DFT results

compound & space group & functional & result \\
\hline
Rb$_{4}$Y$_{3}$NpS$_{8}$ & R$\bar{3}$m & r²SCAN+rVV10 & sizes of spin moments (with spin-orbit coupling, Np) 3.50 μB; net spin moment (with spin-orbit coupling) 3.86 μB per formula unit \\
Tl3PbPu2S6 & C2/m & r²SCAN+rVV10 & sizes of spin moments (with spin-orbit coupling, Pu) 4.20 μB; net spin moment (with spin-orbit coupling) 8.69 μB per formula unit \\
Sr$_{2}$CrPt$_{3}$As$_{4}$ & P$\bar{4}$m2 & r²SCAN & sizes of spin moments (with spin-orbit coupling, Cr) 3.42 μB \\
Co$_{2}$Rh$_{5}$Pt$_{5}$ & C2/m & r²SCAN & sizes of spin moments (with spin-orbit coupling, Co) 2.29 μB; sizes of spin moments (with spin-orbit coupling, Rh) 0.62 μB; sizes of spin moments (with spin-orbit coupling, Pt) 0.26 μB; net spin moment (with spin-orbit coupling) 8.60 μB per formula unit \\
FrCr(SeO$_{4}$)$_{2}$ & R$\bar{3}$ & r²SCAN+U & sizes of spin moments (with spin-orbit coupling, Cr) 2.44 μB; net spin moment (with spin-orbit coupling) 3.00 μB per formula unit \\
Zr$_{6}$MnAu$_{2}$ & P$\bar{6}$2m & r²SCAN & sizes of spin moments (with spin-orbit coupling, Zr) 0.14 μB; sizes of spin moments (with spin-orbit coupling, Mn) 2.06 μB; net spin moment (with spin-orbit coupling) 0.32 μB per formula unit \\
RbBePuSe3 & P21/m & r²SCAN+rVV10 & sizes of spin moments (with spin-orbit coupling, Pu) 4.64 μB; net spin moment (with spin-orbit coupling) 4.86 μB per formula unit \\
Rb$_{3}$UO$_{4}$ & Cmmm & r²SCAN+U & sizes of spin moments (with spin-orbit coupling, U) 0.77 μB \\
CuICl & P$\bar{1}$ & r²SCAN+rVV10 & sizes of spin moments (with spin-orbit coupling, Cu) 0.42 μB; sizes of spin moments (with spin-orbit coupling, I) 0.18 μB \\
CaBi2ScO6 & R3 & r²SCAN & sizes of spin moments (with spin-orbit coupling, O) 0.13 μB; net spin moment (with spin-orbit coupling) 1.00 μB per formula unit \\
filled skutterudite EuFe$_{4}$Sb$_{12}$ & - & r²SCAN & sizes of spin moments (with spin-orbit coupling, Eu) 6.85 μB; sizes of spin moments (with spin-orbit coupling, Fe) 1.40 μB \\
Ta$_{2}$V$_{2}$AuC$_{3}$ & P6$_{3}$/mmc & r²SCAN & sizes of spin moments (with spin-orbit coupling, V) 0.52 μB \\